First-principles data

Li3H3I2ClBr3 (#8), +0.5% biaxial strain parallel to (001)
functional: TASK
calculated minimum direct band gap: 5.445 eV

MnIr5 (#65)
functional: r²SCAN
magnetization M: 0.37 μB per atom